r²SCAN predicts that the (100) surface of MnIr2 (space group Cm) (ending in Mn over Ir) has a WF of 4.41 eV.